DFT results

Ca<sub>2</sub>Pt<sub>3</sub>InGe<sub>4</sub> [#115] | DFT (r2SCAN) | average Bader volume of Ca 14.0 Å³ | average Bader volume of Pt 25.4 Å³ | average Bader volume of In 19.4 Å³ | average Bader volume of Ge 18.2 Å³
KPdHCl6 [P-1] | r2SCAN+rVV10 | average Bader volume of K 21.8 Å³ | average Bader volume of Pd 12.6 Å³ | average Bader volume of H 2.3 Å³ | average Bader volume of Cl 27.7 Å³
CsAg<sub>2</sub>NbBr<sub>8</sub> [#2] | r2SCAN+rVV10 | average Bader volume of Cs 39.6 Å³ | average Bader volume of Ag 22.0 Å³ | average Bader volume of Nb 12.3 Å³ | average Bader volume of Br 35.9 Å³
Cs<sub>2</sub>Ni<sub>3</sub>PuF<sub>12</sub> [#12] | r2SCAN+U | average Bader volume of Cs 36.9 Å³ | average Bader volume of Ni 8.7 Å³ | average Bader volume of Pu 16.4 Å³ | average Bader volume of F 14.8 Å³